1. HfZrC₂ [#123]: r²SCAN surface energy for the energetically favored orientation and termination 1.68 J/m^2, work function Φ for the most stable facet and termination 3.93 eV